Crystal & Symmetry & System & Method & Remark & Formation energy with Fermi level in mid gap [eV] \\
\hline
monoclinic As₂SSe₂ & C2/m, no. 12 & N-on-Se substitution, 4i site at (0.27, 0, 0.33), under the growth conditions most favorable for the defect & r2SCAN+rVV10 with HSE06 band edges & further charges may be stable & 2.23 \\
tetragonal Ag₂GaInTe₄ & I4̄, no. 82 & N-on-Te substitution, at the defect's most favorable μ limit & r2SCAN+rVV10 with HSE06 band edges & - & 2.75 \\
trigonal Mg₂Sb₂Sr & P3̄m1, no. 164 & Te-on-Sb substitution, at the defect's most favorable μ limit & r2SCAN+rVV10 with HSE06 band edges & - & 0.13 \\
tetragonal Ag₂AlInSe₄ & I4̄, no. 82 & vacancy on the Al sublattice, at the defect's most favorable μ limit & r2SCAN+rVV10 with HSE06 band edges & further charges may be stable & 1.90 \\
cubic AlGa₃P₄ & P4̄3m, no. 215 & Mg-on-Ga substitution, at the defect's most favorable μ limit & r2SCAN with HSE06 band edges & - & 0.50 \\
Tm4O4(BO3)Cl & P21/c & Be on B's site, in the growth that favours it most & r2SCAN with HSE06 band edges & - & -0.02 \\
GaAlP2 & I-42d & interstitial P, in the growth that favours it most & r2SCAN with HSE06 band edges & further charges may be stable & 3.66 \\
RbBS3 & P21/c & As on S's site, site 4e at 0.43 0.68 0.67, in the growth that favours it most & r2SCAN with HSE06 band edges & - & 1.05 \\
half-Heusler GePtTi & - & Si-on-Ge substitution, at the defect's most favorable μ limit & r2SCAN with HSE06 band edges & - & 0.01 \\
3R-AgO₂Sc & - & antisite Ag on the Sc sublattice, assuming phase equilibrium with the bulk decomposition products & r2SCAN with HSE06 band edges & - & 0.99 \\
chalcopyrite CaGeN₂ & - & vacancy on the N sublattice, assuming phase equilibrium with the bulk decomposition products & r2SCAN with HSE06 band edges & The perfect crystal gains by a distortion that a defect or a carrier set off in another calculation, so it is probably unstable at 0 K, and these numbers are for the undistorted form & 1.74 \\
cubic O₈Sr₆Ti & Fm3̄m, no. 225 & F-on-O substitution, 24e site at (0.2, 0, 0), most favorable growth conditions for the defect & r2SCAN with HSE06 band edges & further charges may be stable; Its formation energy is below zero at every Fermi level, so either the crystal takes up this defect in bulk, or a competing phase that would limit it isn't listed & -1.48 \\
orthorhombic RbOH·H₂O & Cmc2₁, no. 36 & N-on-O substitution, Wyckoff site 4a, (x, y, z) = (0, 0.47, 0.1), atomic chemical potentials minimizing the defect formation energy & r2SCAN with HSE06 band edges & - & 2.84 \\
wurtz-kesterite Li₂Se₄SnZn & - & Sb-on-Sn substitution, at the defect's most favorable μ limit & r2SCAN with HSE06 band edges & - & 0.57 \\
triclinic O₁₂S₃Sn₂ & P1̄, no. 2 & N-on-O substitution, 2i site at (0.31, 0.77, 0.03), under the growth conditions most favorable for the defect & r2SCAN+rVV10 with HSE06 band edges & - & 2.48 \\
NaTa3O8 & Ibam & Ti on Ta's site, site 8j at 0.24 0.26 0, in the growth that favours it most & r2SCAN with HSE06 band edges & - & 0.77 \\
wurtzite InAs & P63mc & In on As's site, in the growth that favours it most & r2SCAN+rVV10 with HSE06 band edges & - & 1.78 \\
AlAsO4 & P3121 & Si on As's site, in the growth that favours it most & r2SCAN with HSE06 band edges & further charges may be stable & 1.27 \\
rhombohedral CdGaSbSe & R3m, no. 160 & vacancy on the Ga sublattice, at the defect's most favorable μ limit & r2SCAN+rVV10 with HSE06 band edges & further charges may be stable & 2.17 \\
tetragonal O₅SSn₂ & P4̄2₁c, no. 114 & interstitial Li atom, at the defect's most favorable μ limit & r2SCAN with HSE06 band edges & - & 1.53 \\
Ag2CdSnS4 & I-42m & V on Sn's site, in the growth that favours it most & r2SCAN+rVV10 with HSE06 band edges & - & 0.80 \\
wurtzite CdS & P63mc & interstitial Cd, in the growth that favours it most & r2SCAN+rVV10 with HSE06 band edges & further charges may be stable & 0.75 \\
karrooite (MgTi2O5) & Cmcm & Li on Mg's site, in the growth that favours it most & r2SCAN with HSE06 band edges & further charges may be stable & 0.64 \\
BeTe & F-43m & N on Te's site, in the growth that favours it most & r2SCAN with HSE06 band edges & - & 2.00 \\